r²SCAN+U shifted to the HSE06 gap gives Ac<sub>2</sub>CoO<sub>6</sub>Zn (R-3) a computed absorption edge offset above E<sub>g</sub> of 0.76 eV, an energy at which direct absorption first reaches 10 per micrometre of 2.94 eV, a 589 nm absorption coefficient due to k-conserving transitions of 0.00 per μm and an ideal solar conversion efficiency of a 0.5 micron thick PV cell without phonon-assisted absorption of 6.0 %. PBEsol+SOC gives Nb<sub>3</sub>Sc<sub>4</sub>Si<sub>4</sub>V (I-42m) an electronic DOS in a window of about ±0.4 eV centered on the Fermi energy of 0.814 states/eV per atom. derived from DFT (r²SCAN) gives B<sub>2</sub>Cu<sub>2</sub>STe<sub>3</sub> (C2) a band gap of the r2SCAN starting point for G0W0 of 1.09 eV. r²SCAN gives Tm3Pt3Ga8 (Immm) a cell volume per atom of 17.6 Å3/atom.